Computed values

Q: What does DFT-r2SCAN give for Sr2In3Sn3 (Pmmm)?
A: The electrons per atom (filled shells, In 5s) is 1.4, the band centre from the Fermi level (filled shells, In 5s) is -4.86 eV, the electrons per atom (filled shells, In 5p) is 2.0, the band centre from the Fermi level (filled shells, In 5p) is -2.66 eV, the electrons per atom (filled shells, Sn 5s) is 1.6 and the band centre from the Fermi level (filled shells, Sn 5s) is -6.80 eV.

Task: estimate the r²SCAN with HSE06 band edges result for a Li-for-Sr substitution (Li_{Sr}) in BaF₈Sr₃ (Pm3̄m, #221).
Answer: transition level above valence band (+1/0) 1.17 eV, transition level below conduction band (+1/0) 7.46 eV, transition level above valence band (0/-1) 1.38 eV and transition level below conduction band (0/-1) 7.24 eV